Simulation summary

r2SCAN+rVV10 run on Hg4In3Ga5S16 (space group I-4) finished: net moment per formula unit = 0.00 μB
r2SCAN run on PdPS (space group P213) finished: magnetic moment per formula unit = 0.00 μB
optB86b-vdW+SOC run on MgCoIrSn (space group F-43m) finished: net magnetic moment = 0.36 μB per formula unit
r2SCAN+rVV10 run on TlAgZnGeS4 (space group I-4) finished: net magnetic moment = 0.00 μB per formula unit